Simulation summary

[HSE] HfSnO4 [C2/c, No. 15]: computed E_g = 4.92 eV
[r²SCAN] ZnAl4O7 [C2/c, No. 15]: vibrational Helmholtz free energy at 50 K = 86 meV per atom, vibrational Helmholtz free energy at 100 K = 86 meV per atom, vibrational Helmholtz free energy at 200 K = 79 meV per atom, vibrational Helmholtz free energy at 298 K = 67 meV per atom, vibrational Helmholtz free energy at 600 K = -1 meV per atom, vibrational Helmholtz free energy at 1000 K = -145 meV per atom
[PET-OMAD-S (machine-learned potential)] PdAg2Au2 [Pmmm, No. 47], (1+1) SL: formation energy from the elements = -0.07 eV atom⁻¹
[r²SCAN] ZrFeCoSi2 [I-4m2]: interband contribution to ε_2 at 0.5 eV = 49, interband contribution to ε_2 at 0.75 eV = 32, interband contribution to ε_2 at 1 eV = 26, interband contribution to ε_2 at 1.25 eV = 22, interband contribution to ε_2 at 1.5 eV = 16, interband contribution to ε_2 at 2 eV = 14